First-principles data

We ran DFT (r2SCAN) on Ca(HF₂)₂ [Fddd] and found that its compression modulus is 61 GPa.
We ran DFT (r2SCAN) on Ba₂SrCu₃F₁₄ (barium strontium copper fluoride) [C2/c] and found that its compression modulus is 67 GPa.
When Cu₂GaF₆ (copper gallium fluoride) [Pnnm] is calculated with DFT (r2SCAN), the compression modulus is 48 GPa.
We ran r2SCAN+rVV10 on CsCuS4 [P212121] and found that its compression modulus is 21 GPa.
When intermetallic Ti₃NbMn₆Al₂ [P3m1] is calculated with DFT (r2SCAN), the compression modulus is 81 GPa.
We ran DFT (r2SCAN) on intermetallic Zr₃Ru₂In [P4/mmm] and found that its compression modulus is 137 GPa.
When MgGa₂SeSTe₂ [P1] is calculated with DFT (PBEsol), the compression modulus is 34 GPa.
When LiHf2Ti4C3S6 [C2/m] is calculated with DFT (r2SCAN), the compression modulus is 65 GPa.